Calculated properties

K₂Si₂S₅ (C2/c); r2SCAN+rVV10; energy above hull: 0.0 meV/atom; cohesive energy: 4.15 eV/atom; density: 2.14 g/cm³
AuInTe2 (I-42m); r2SCAN+rVV10; energy above hull: 8 meV/atom; cohesive energy: 3.14 eV/atom; density: 7.06 g/cm³; formation energy with spin-orbit coupling: -0.258 eV/atom
Tl₆PoO₆ (R3̄); r²SCAN; energy above hull: 34 meV/atom; cohesive energy: 3.21 eV/atom; density: 9.70 g/cm³; formation energy with spin-orbit coupling: -0.650 eV/atom
EuV₂O₆(IO₃) (Pbcm); r²SCAN; energy above hull: 8 meV/atom; cohesive energy: 5.05 eV/atom; density: 4.86 g/cm³; formation energy with spin-orbit coupling: -2.105 eV/atom